C₁₀H₇NS in P1̄; r²SCAN+rVV10 shifted to the HSE06 gap; photon energy at which the direct absorption coefficient reaches 1 μm⁻¹: 4.13 eV; calculated offset of the absorption onset above the band gap: 0.09 eV; photon energy at which the direct absorption coefficient reaches 10 μm⁻¹: 4.23 eV; α_direct at λ = 589 nm: 0.00 per μm; theoretical maximum power conversion efficiency of a 0.5 μm thick solar cell from direct absorption: 0.0 %
Sr₂InSbO₆ in C2/m; r²SCAN shifted to the HSE06 gap; photon energy at which the direct absorption coefficient reaches 1 μm⁻¹: 4.08 eV; calculated offset of the absorption onset above the band gap: 0.58 eV; photon energy at which the direct absorption coefficient reaches 10 μm⁻¹: 4.57 eV; α_direct at λ = 589 nm: 0.00 per μm; theoretical maximum power conversion efficiency of a 0.5 μm thick solar cell from direct absorption: 0.0 %
ZnV2O4 in Cm; r²SCAN+U shifted to the HSE06 gap; photon energy at which the direct absorption coefficient reaches 1 μm⁻¹: 2.97 eV; calculated offset of the absorption onset above the band gap: 0.20 eV; photon energy at which the direct absorption coefficient reaches 10 μm⁻¹: 3.17 eV; α_direct at λ = 589 nm: 0.00 per μm; theoretical maximum power conversion efficiency of a 0.5 μm thick solar cell from direct absorption: 4.8 %
Rb₂PaF₇ in C2/c; r²SCAN shifted to the HSE06 gap+SOC; photon energy at which the direct absorption coefficient reaches 1 μm⁻¹: 6.06 eV; calculated offset of the absorption onset above the band gap: 0.00 eV; photon energy at which the direct absorption coefficient reaches 10 μm⁻¹: 6.37 eV; α_direct at λ = 589 nm: 0.00 per μm; theoretical maximum power conversion efficiency of a 0.5 μm thick solar cell from direct absorption: 0.0 %
Rb₄LaAc₃S₈ in R3̄m; r²SCAN+rVV10 shifted to the HSE06 gap; photon energy at which the direct absorption coefficient reaches 1 μm⁻¹: 3.76 eV; calculated offset of the absorption onset above the band gap: 0.11 eV; photon energy at which the direct absorption coefficient reaches 10 μm⁻¹: 3.94 eV; α_direct at λ = 589 nm: 0.00 per μm; theoretical maximum power conversion efficiency of a 0.5 μm thick solar cell from direct absorption: 0.4 %
RbBeCl₃ in C2/m; r²SCAN+rVV10 shifted to the HSE06 gap; photon energy at which the direct absorption coefficient reaches 1 μm⁻¹: 7.44 eV; calculated offset of the absorption onset above the band gap: 0.18 eV; photon energy at which the direct absorption coefficient reaches 10 μm⁻¹: 8.01 eV; α_direct at λ = 589 nm: 0.00 per μm; theoretical maximum power conversion efficiency of a 0.5 μm thick solar cell from direct absorption: 0.0 %
Ba₅B₄O₁₀F₂ in C2/c; r²SCAN shifted to the HSE06 gap; photon energy at which the direct absorption coefficient reaches 1 μm⁻¹: 6.71 eV; calculated offset of the absorption onset above the band gap: 0.37 eV; photon energy at which the direct absorption coefficient reaches 10 μm⁻¹: 7.46 eV; α_direct at λ = 589 nm: 0.00 per μm; theoretical maximum power conversion efficiency of a 0.5 μm thick solar cell from direct absorption: 0.0 %
In(NO₃)₃ in Cc; r²SCAN shifted to the HSE06 gap; photon energy at which the direct absorption coefficient reaches 1 μm⁻¹: 5.45 eV; calculated offset of the absorption onset above the band gap: 0.15 eV; photon energy at which the direct absorption coefficient reaches 10 μm⁻¹: 6.49 eV; α_direct at λ = 589 nm: 0.00 per μm; theoretical maximum power conversion efficiency of a 0.5 μm thick solar cell from direct absorption: 0.0 %
RbPbBr₃ in Cmcm; r²SCAN shifted to the HSE06 gap+SOC; photon energy at which the direct absorption coefficient reaches 1 μm⁻¹: 2.88 eV; calculated offset of the absorption onset above the band gap: 0.13 eV; photon energy at which the direct absorption coefficient reaches 10 μm⁻¹: 3.24 eV; α_direct at λ = 589 nm: 0.00 per μm; theoretical maximum power conversion efficiency of a 0.5 μm thick solar cell from direct absorption: 5.7 %
ZnCoCl₄ in C222₁; r²SCAN+U+rVV10 shifted to the HSE06 gap; photon energy at which the direct absorption coefficient reaches 1 μm⁻¹: 4.65 eV; calculated offset of the absorption onset above the band gap: 0.16 eV; photon energy at which the direct absorption coefficient reaches 10 μm⁻¹: 4.82 eV; α_direct at λ = 589 nm: 0.00 per μm; theoretical maximum power conversion efficiency of a 0.5 μm thick solar cell from direct absorption: 0.0 %
NH₃SO₃ in Pbca; r²SCAN+rVV10 shifted to the HSE06 gap; photon energy at which the direct absorption coefficient reaches 1 μm⁻¹: 8.84 eV; calculated offset of the absorption onset above the band gap: 1.10 eV; photon energy at which the direct absorption coefficient reaches 10 μm⁻¹: 9.22 eV; α_direct at λ = 589 nm: 0.00 per μm; theoretical maximum power conversion efficiency of a 0.5 μm thick solar cell from direct absorption: 0.0 %
KCoFe(PO4)2 in P21/c; r²SCAN+U shifted to the HSE06 gap; photon energy at which the direct absorption coefficient reaches 1 μm⁻¹: 3.65 eV; calculated offset of the absorption onset above the band gap: 0.65 eV; photon energy at which the direct absorption coefficient reaches 10 μm⁻¹: 4.07 eV; α_direct at λ = 589 nm: 0.00 per μm; theoretical maximum power conversion efficiency of a 0.5 μm thick solar cell from direct absorption: 0.6 %
Na2PbO2 in Pbcn; r²SCAN shifted to the HSE06 gap; photon energy at which the direct absorption coefficient reaches 1 μm⁻¹: 3.51 eV; calculated offset of the absorption onset above the band gap: 0.17 eV; photon energy at which the direct absorption coefficient reaches 10 μm⁻¹: 3.65 eV; α_direct at λ = 589 nm: 0.00 per μm; theoretical maximum power conversion efficiency of a 0.5 μm thick solar cell from direct absorption: 1.2 %
CHAgO₂ in Pccn; r²SCAN+rVV10 shifted to the HSE06 gap; photon energy at which the direct absorption coefficient reaches 1 μm⁻¹: 4.55 eV; calculated offset of the absorption onset above the band gap: 0.31 eV; α_direct at λ = 589 nm: 0.00 per μm; theoretical maximum power conversion efficiency of a 0.5 μm thick solar cell from direct absorption: 0.0 %
Rb₂CuCr₄O₁₄·2H₂O in P1̄; r²SCAN shifted to the HSE06 gap; photon energy at which the direct absorption coefficient reaches 1 μm⁻¹: 3.91 eV; calculated offset of the absorption onset above the band gap: 0.19 eV; photon energy at which the direct absorption coefficient reaches 10 μm⁻¹: 4.79 eV; α_direct at λ = 589 nm: 0.00 per μm; theoretical maximum power conversion efficiency of a 0.5 μm thick solar cell from direct absorption: 0.1 %
Ra₃Si₆O₉N₄ in P3; r²SCAN shifted to the HSE06 gap; photon energy at which the direct absorption coefficient reaches 1 μm⁻¹: 6.73 eV; calculated offset of the absorption onset above the band gap: 1.06 eV; photon energy at which the direct absorption coefficient reaches 10 μm⁻¹: 7.39 eV; α_direct at λ = 589 nm: 0.00 per μm; theoretical maximum power conversion efficiency of a 0.5 μm thick solar cell from direct absorption: 0.0 %
C6H20Cl4N4 in C2/m; r²SCAN+rVV10 shifted to the HSE06 gap; photon energy at which the direct absorption coefficient reaches 1 μm⁻¹: 5.35 eV; calculated offset of the absorption onset above the band gap: 0.16 eV; photon energy at which the direct absorption coefficient reaches 10 μm⁻¹: 5.41 eV; α_direct at λ = 589 nm: 0.00 per μm; theoretical maximum power conversion efficiency of a 0.5 μm thick solar cell from direct absorption: 0.0 %
K2Ca3Br8 in C2/m; r²SCAN+rVV10 shifted to the HSE06 gap; photon energy at which the direct absorption coefficient reaches 1 μm⁻¹: 5.99 eV; calculated offset of the absorption onset above the band gap: 0.14 eV; photon energy at which the direct absorption coefficient reaches 10 μm⁻¹: 6.45 eV; α_direct at λ = 589 nm: 0.00 per μm; theoretical maximum power conversion efficiency of a 0.5 μm thick solar cell from direct absorption: 0.0 %
Rb2VO3 in Cmcm; r²SCAN+U shifted to the HSE06 gap; photon energy at which the direct absorption coefficient reaches 1 μm⁻¹: 3.83 eV; calculated offset of the absorption onset above the band gap: 0.36 eV; photon energy at which the direct absorption coefficient reaches 10 μm⁻¹: 3.89 eV; α_direct at λ = 589 nm: 0.00 per μm; theoretical maximum power conversion efficiency of a 0.5 μm thick solar cell from direct absorption: 0.3 %
BaZrGe3O9 in P-6c2; r²SCAN shifted to the HSE06 gap; photon energy at which the direct absorption coefficient reaches 1 μm⁻¹: 6.21 eV; calculated offset of the absorption onset above the band gap: 0.60 eV; photon energy at which the direct absorption coefficient reaches 10 μm⁻¹: 6.59 eV; α_direct at λ = 589 nm: 0.00 per μm; theoretical maximum power conversion efficiency of a 0.5 μm thick solar cell from direct absorption: 0.0 %
YAcBi₂O₆ in R3; r²SCAN shifted to the HSE06 gap; photon energy at which the direct absorption coefficient reaches 1 μm⁻¹: 4.34 eV; calculated offset of the absorption onset above the band gap: 0.11 eV; photon energy at which the direct absorption coefficient reaches 10 μm⁻¹: 4.43 eV; α_direct at λ = 589 nm: 0.00 per μm; theoretical maximum power conversion efficiency of a 0.5 μm thick solar cell from direct absorption: 0.0 %
C₁₀H₁₀N₄ in P1̄; r²SCAN+rVV10 shifted to the HSE06 gap; photon energy at which the direct absorption coefficient reaches 1 μm⁻¹: 3.89 eV; calculated offset of the absorption onset above the band gap: 0.22 eV; photon energy at which the direct absorption coefficient reaches 10 μm⁻¹: 4.36 eV; α_direct at λ = 589 nm: 0.00 per μm; theoretical maximum power conversion efficiency of a 0.5 μm thick solar cell from direct absorption: 0.2 %
K₂SbCl₅ in P2₁/c; r²SCAN+rVV10 shifted to the HSE06 gap; photon energy at which the direct absorption coefficient reaches 1 μm⁻¹: 4.34 eV; calculated offset of the absorption onset above the band gap: 0.11 eV; photon energy at which the direct absorption coefficient reaches 10 μm⁻¹: 4.51 eV; α_direct at λ = 589 nm: 0.00 per μm; theoretical maximum power conversion efficiency of a 0.5 μm thick solar cell from direct absorption: 0.0 %
C₄H₁₈Cl₃GdN₆O₈ in C2/c; r²SCAN+rVV10 shifted to the HSE06 gap; photon energy at which the direct absorption coefficient reaches 1 μm⁻¹: 6.23 eV; calculated offset of the absorption onset above the band gap: 0.01 eV; photon energy at which the direct absorption coefficient reaches 10 μm⁻¹: 6.75 eV; α_direct at λ = 589 nm: 0.00 per μm; theoretical maximum power conversion efficiency of a 0.5 μm thick solar cell from direct absorption: 0.0 %